Computed values

Crystal	Space group	Theory	Opposite-spin valence band edge below the VBM [eV]	Width of the fully spin-polarized energy window above the CBM [eV]
monoclinic CaMgAmNbO6	Pc, #7	r2SCAN	2.17	1.58
trigonal SrPdNpO6	P-31c, #163	r2SCAN	0.15	0.05
monoclinic KLiVCl6	C2, #5	r²SCAN+U+rVV10	0.54	0.84
CrSBr	Pmmn	r²SCAN+rVV10	0.43	1.02
monoclinic K2Fe(HPO4)(H2PO4)F2	P2_1, #4	r²SCAN+U	0.13	3.01
triclinic SrIn2UBr8	P-1, #2	r²SCAN+U	0.01	0.99
Rb2EuGaSi4O12	C2/c	r2SCAN	0.70	3.63
monoclinic Ra2UF8	C2/m, #12	r²SCAN+U	2.50	0.92
monoclinic RbUBS4	P2_1/m, #11	r2SCAN	0.56	0.86
monoclinic TlNpBr4	C2/c, #15	r²SCAN+rVV10	1.38	0.76
Tl2UI2Br4	C2/m	r²SCAN+U	0.42	1.00
hexagonal indium manganite	P6_3cm, #185	r²SCAN+U	0.49	0.61
Eu3(BO3)2	C2/c	r2SCAN	4.46	0.15
monoclinic Sr2GaWO6	P2_1/c, #14	r²SCAN+U	2.22	0.49
tetragonal europium hydride chloride	P4/nmm, #129	r2SCAN	3.46	0.46
orthorhombic EuAlH5	P2_12_12_1, #19	r2SCAN	2.94	0.57
InCrF4	C2/m	r²SCAN+U+rVV10	0.14	0.63
monoclinic V3O(PO4)3	P2_1/m, #11	r²SCAN+U	1.66	0.81
triclinic C26H24CuF2N4O8	P-1, #2	r²SCAN+rVV10	0.32	0.77
triclinic C16H20Cl2NiO10	P-1, #2	r²SCAN+rVV10	0.00	0.15
monoclinic Cs2RbOsO4	C2, #5	r2SCAN	1.47	0.25
Cs2Sr2NpO6	C2/m	r²SCAN+U	0.14	0.15
monoclinic Na2CoCl6	P2_1/c, #14	r²SCAN+U	0.03	1.10
tetragonal FrEuCl3	P4/mbm, #127	r²SCAN+rVV10	4.67	0.11